DFT results

| formula | space group | method | remark | result |
|---|---|---|---|---|
| Ca12Zn5In | Immm | r2SCAN | - | magnetic moment 0.09 μB/formula unit |
| PbMn5Br12 | C2/m | r2SCAN+U+rVV10 | - | magnetic moment per formula unit 5.00 μB |
| Zr2BC | Cmcm | r2SCAN | - | net moment m per formula unit 0.00 μ_B |
| α-manganese monoarsenide | P63/mmc | rSCAN | - | magnetic moment 3.63 μB per formula unit |
| NbVO4 | Cmmm | PBE | other calculations of this phase find no net moment | total spin moment 1.89 μB/formula unit |
| CsMnInTe3 | C2/c | r2SCAN+rVV10 | - | net magnetic moment 0.00 μB per formula unit |
| MgFeSiO4 | Pnma | PBE+U | - | magnetic moment 0.00 μB/formula unit |
| CaMn6Sn6 | P6/mmm | r2SCAN | - | total spin moment 0.00 μB per formula unit |
| Mn5CoGa2 | Pmm2 | r2SCAN | - | magnetic moment 4.98 μB/formula unit |
| pyrite-type platinum dibismuthide | - | r2SCAN | - | total spin moment per formula unit 0.00 μB |
| YbAgGe | P-62m | r2SCAN | - | total spin moment per formula unit 0.42 μB |
| KTlWO4 | C2/m | r2SCAN+rVV10 | - | total spin moment per formula unit 0.00 μB |